We ran EAM (force field) on MgPt8 [I4/mmm, tetragonal] and found that its unit cell volume (18 atoms) is 275.5 Å³. We ran HSE06 hybrid DFT on Sc3Sb2S [Immm, orthorhombic] and found that its cell volume is 271.4 Å³, its number of formula units Z is 2 and its volume per atom is 22.62 Å³. When InAl2P3 [P3m1, trigonal] is calculated with r2SCAN meta-GGA, the unit-cell volume is 132.8 Å³ and the number of formula units Z is 1. When HfSnO4 [I41/amd, tetragonal] is calculated with DFT (PBEsol), the conventional cell volume (24 atoms) is 308.2 Å³ and the volume per atom is 12.84 Å³. We ran DFT (PBEsol) on FrRb2VTe4 [I-42m, tetragonal] and found that its unit-cell volume is 677.8 Å³ and its number of atoms in the cell is 16. We ran EAM (force field) on Pd2Al [Pnma, orthorhombic] (remark: doubtful: it relaxed to a cell whose proportions differ from the given one's by over 8%) and found that its cell volume is 184.0 Å³, its number of formula units Z is 4 and its volume per atom is 15.33 Å³. When IrAl7 [Pmmm, orthorhombic] is calculated with PET-OMAD-S (machine-learned potential), the unit-cell volume (8 atoms) is 122.1 Å³. When La2FeScO6 [P4/mmm, tetragonal] is calculated with DFT (PBEsol), the unit-cell volume is 119.5 Å³ and the number of atoms in the cell is 10. When simple cubic antimony is calculated with rSCAN, the unit cell volume is 29.43 Å³ and the number of atoms in the cell is 1. When CaSnO3 [Pnma] is calculated with PET-OMat-S+D3(BJ) (machine-learned potential), the volume of the unit cell is 251.8 Å³ and the number of formula units Z is 4. When ZnAlAsSe [R3m, rhombohedral] is calculated with HSE06+D3, the unit cell volume (hexagonal axes, Z = 3) is 265.3 Å³. When ZnRhCl6 [R-3, rhombohedral] is calculated with SevenNet-l3i5 (machine-learned potential), the unit cell volume (hexagonal axes) is 515.6 Å³ and the number of formula units Z is 3.